Crystal  Symmetry  Functional  Remark  Result
BiZrTi  I4/mmm, no. 139  r2SCAN  -  unit cell volume 268.0 Å³; number of atoms in the cell 12; volume per atom 22.33 Å³
MgGdPtGe2  I-4m2  PET-OMat-S (machine-learned potential)  -  unit cell volume (10 atoms) 193.7 Å³
K2La3Co8Ge8  I4/mmm  r2SCAN+rVV10  -  unit cell volume 779.5 Å³; number of formula units Z 2
B11 AuTi  P4/nmm, no. 129  PBEsol  -  unit cell volume (Z = 2) 65.59 Å³
SnAuMg2  P4/mmm, no. 123  PBEsol  -  unit cell volume (4 atoms) 81.22 Å³; volume per atom 20.31 Å³
6H-ZnS  P63mc  Stillinger-Weber (force field)  -  unit cell volume (12 atoms) 237.0 Å³
AuAgCs2Br6  I4/mmm, no. 139  optB88-vdW  -  unit cell volume 642.9 Å³; number of atoms in the cell 20
ordered MgS0.2Te0.8  I-4m2, no. 119  MACE-MPA-0 (machine-learned potential)  -  unit cell volume 638.2 Å³; number of atoms in the cell 20
CuLi2As  F-43m, no. 216  PET-OMat-S (machine-learned potential)  -  unit cell volume (Z = 4) 213.3 Å³
RaNaSF  R-3m, no. 166  r2SCAN  -  unit cell volume (hexagonal axes) 618.2 Å³; number of atoms in the cell 24; volume per atom 25.76 Å³
ZnPtRuY2  Imm2, no. 44  PET-OMat-S (machine-learned potential)  -  unit cell volume (Z = 2) 204.1 Å³
AlZnAsS  R3m, no. 160  r2SCANh  -  unit cell volume (hexagonal axes) 254.9 Å³; number of formula units Z 3
Sn2HfIn4O12  P1, no. 1  PBEsol  -  unit cell volume (Z = 1) 231.6 Å³; volume per atom 12.19 Å³
PbSn2ZnSe4  P2/m  PBEsol  -  unit cell volume (8 atoms) 198.9 Å³
Zn2SiTe4  I-42m, no. 121  PBEsol  -  unit cell volume (14 atoms) 410.8 Å³; volume per atom 29.34 Å³
Sr2CuCl4I2  I4/mmm  LDA  doubtful: it relaxed to a cell whose proportions differ from the given one's by over 8%  unit cell volume (Z = 2) 533.9 Å³; volume per atom 29.66 Å³